[r²SCAN] Co2 S3 Sn3 in No. 148: elastic tensor component C11 = 185 GPa, elastic tensor component C12 = 49.5 GPa, elastic tensor component C13 = 60.3 GPa, elastic tensor component C33 = 183 GPa, elastic tensor component C44 = 75.7 GPa, elastic tensor component C14 = 12.8 GPa
[r²SCAN+rVV10] C1 Se2 V2 in No. 164: slope of ln(magnetic moment) vs. ln(volume) = 9.77, bulk modulus (K) = 53.0 GPa
[optPBE-vdW] PtPdTe2Se2 in Pc, (010) surface, 13.0 Å film (remark: doubtful: it includes the strain energy of another functional's geometry): E_surf = 0.36 J m-2
[GGA-PBEsol] ThCr2Si2-type SrCo2Si2 in I4/mmm: lowest Γ-point phonon frequency excluding acoustic modes (imaginary reported as negative) = 162.7 cm-1
[r²SCAN] Hf3Ge in P42/n: one-dimensional r.m.s. amplitude of vibration of hafnium atoms at 0 K = 0.031 Å, one-dimensional r.m.s. amplitude of vibration of germanium atoms at 0 K = 0.037 Å
[r²SCAN+rVV10] TiVMoCo in P4mm, Al substituting for Co, 1 in 8: density of states within about 0.4 eV of the Fermi energy = 0.811 states/eV per atom, electron spin polarization in an energy window around EF = 19.02 %, M_tot per cell = 3.488 Bohr magnetons, largest local magnetic moment (spin contribution) = 1.411 Bohr magnetons
[r²SCAN+SOC] Mn2 Sr1 Te3 in No. 164 (remark: not the ground state): largest local magnetic moment (spin contribution) = 4.482 Bohr magnetons, maximum absolute m_orb over all atomic sites = 0.013 Bohr magnetons
[r²SCAN] Al3 B4 O12 Tm1 in No. 155, at 300 K: 50% thermal conductivity accumulation frequency at 100 nm grain size = 143 cm-1, 90% thermal conductivity accumulation frequency at 100 nm grain size = 335 cm-1
[r²SCAN+U] Bi2 Mn1 O6 Zn1 in No. 99: average spin moment per Mn atom including induced moments = 3 Bohr magnetons
[r²SCAN+rVV10] TlOsHCl6 in Cm: principal EFG component Vzz at the Tl site = -0.68 ×10²¹ V/m², principal EFG component Vzz at the H site = 0.73 ×10²¹ V/m², quadrupole asymmetry parameter for hydrogen = 0.22, H quadrupolar coupling magnitude = 0.050 MHz, position of the highest-frequency peak in the hydrogen NQR spectrum = 0.041 MHz
[r²SCAN] Li7CmO6 in No. 1: E_f = -2.10 eV per atom
[r²SCAN] Al2 Fe2 Os1 Si3 in No. 2: net spin moment = 0.00 μ_B/atom